Calculated properties

Formula & Symmetry & Functional & Remark & Result \\
\hline
BiIr₂O₆ & P3̄1m & r2SCAN & - & net moment 0.00 μB/formula unit \\
K3Sr2UTe6 & C2/m & r2SCAN+rVV10 & - & magnetic moment per formula unit 0.00 μB \\
TiNbO₄ & P2₁2₁2 & r2SCAN+U & the magnetic order is undecided & net moment per formula unit 0.00 μB \\
KIrSe₂ & P3̄m1 & r2SCAN & - & net magnetic moment 0.00 μB/formula unit \\
Sr₃Nb₂As₄ & Pnma & r2SCAN & - & total spin moment 0.00 μB/formula unit \\
Ni₅Ge & C2/m & BEEF-vdW & - & net moment per formula unit 0.78 μB \\
Mn3FeGe2 & Amm2 & r2SCAN+rVV10 & - & net moment 0.00 μB/formula unit \\
Mo₂As₃P & Cm & r2SCAN & - & total magnetization 0.00 μB per formula unit \\